| Compound | Space group | Functional | Calculated band gap [eV] |
|---|---|---|---|
| tetragonal Sr4SbTe2Br | I4/mmm, #139 | hybrid DFT (HSE06) | 1.71 |